First-principles data

Compound; Space group; System; Functional; Remark; Result
Li2AgBiBr6; C2; -; r2SCAN shifted to the HSE06 gap+SOC; -; "E_onset (direct absorption, α = 1/μm) 2.83 eV; calculated onset energy in excess of the band gap E_g 0.05 eV; E_onset (direct absorption, α = 10/μm) 2.89 eV; α_direct at λ = 589 nm 0.00 per μm; photovoltaic efficiency limit of a 0.5 μm film from direct optical transitions 6.6 %"
Ba3Ga5; P6_3/mmc, No. 194; La replacing Ba (LaBa) (18-fold site), substitution level 1/12; r2SCAN; -; density of states within about 0.4 eV of the Fermi energy 0.411 states/eV per atom
Pnma TlAgTe(001) covered by Fm-3m CaF2(111); -; -; r2SCAN+rVV10; -; "ideal work of separation (W_sep) 0.23 J m-2; minimum interfacial distance 2.83 Å; interfacial dipole energy 0.02 eV"
Ba2Au4Zn3Al; P-4m2, No. 115; -; r2SCAN; -; "absorption cross section per unit volume of a small sphere in water from 400 to 700 nm 20 μm²/μm³; absorption cross section per unit volume of a small sphere in water from 700 to 1350 nm 4.9 μm²/μm³"
Ag2CdGeTe4; I-4, No. 82; -; r2SCAN+rVV10; -; "ρ 5.97 g/cm^3; energy above the convex hull of competing phases 6 meV per atom; atomization energy per atom 2.89 eV per atom"
defect spinel Zn2Ti3O8; -; mobile holes (h⁺); r2SCAN+SOC; -; "Seebeck coefficient (1e+18 cm⁻³ doping, 900 K) 825 μV K⁻¹; Seebeck coefficient (1e+19 cm⁻³ doping, 900 K) 627 μV K⁻¹; Seebeck coefficient (1e+20 cm⁻³ doping, 900 K) 428 μV K⁻¹; Seebeck coefficient (1e+21 cm⁻³ doping, 900 K) 231 μV K⁻¹"
CaCu2O4; Pmna, No. 53; mobile holes (h⁺); r2SCAN+SOC; The undoped crystal's own electrons and holes change the coefficient by 10 μV/K or more up to 10¹⁹ per cm³ at 900 K, and the second set's often at heavier doping and lower temperature too. Those values, of which some even have their sign reversed, hang on the gap, and on giving electrons and holes the same relaxation time. r2SCAN usually makes a gap too narrow; "(S²σ/τ)_max at T = 300 K 14 ×10¹⁰ W/(m K² s); (S²σ/τ)_max at T = 600 K 25 ×10¹⁰ W/(m K² s); (S²σ/τ)_max at T = 900 K 28 ×10¹⁰ W/(m K² s)"
TlLa(SeO3)2; C2/c, No. 15; -; r2SCAN shifted to the HSE06 gap; -; "E_onset (direct absorption, α = 1/μm) 4.95 eV; calculated onset energy in excess of the band gap E_g 0.03 eV; E_onset (direct absorption, α = 10/μm) 5.31 eV; α_direct at λ = 589 nm 0.00 per μm; photovoltaic efficiency limit of a 0.5 μm film from direct optical transitions 0.0 %"
enargite-type copper selenophosphate; -; mobile holes (h⁺); r2SCAN+SOC; The undoped crystal's own electrons and holes change the coefficient by 10 μV/K or more up to 10¹⁹ per cm³ at 600 K and up to 10²⁰ at 900 K, and the second set's often at heavier doping and lower temperature too. Those values, of which some even have their sign reversed, hang on the gap, and on giving electrons and holes the same relaxation time. r2SCAN usually makes a gap too narrow. HSE06 gives these bands a gap of 1.02 eV; "Seebeck coefficient (1e+18 cm⁻³ doping, 600 K) -23 μV K⁻¹; Seebeck coefficient (1e+19 cm⁻³ doping, 600 K) 359 μV K⁻¹; Seebeck coefficient (1e+20 cm⁻³ doping, 600 K) 225 μV K⁻¹; Seebeck coefficient (1e+21 cm⁻³ doping, 600 K) 104 μV K⁻¹"
FeAlO3; Pnma, No. 62; -; r2SCAN+U; -; "EFG V_zz (Fe) -5.59 ×10²¹ V/m²; quadrupole asymmetry parameter for iron 0.95; EFG V_zz (Al) 1.67 ×10²¹ V/m²; quadrupole asymmetry parameter for aluminum 0.36; magnitude of the Al quadrupole coupling constant 5.91 MHz; highest ν_NQR(Al) 1.73 MHz"
Sc2NiPt2Cu; Ibam, No. 72; -; r2SCAN; -; "absorptive part of the interband relative permittivity at 3 eV 15; absorptive part of the interband relative permittivity at 5 eV 8.5"
Cu2InAlSe4; I-42m; Se vacancy, in the growth that favours it most; r2SCAN with HSE06 band edges; further charges may be stable; formation energy (charge 0, Fermi level at VBM) 1.93 eV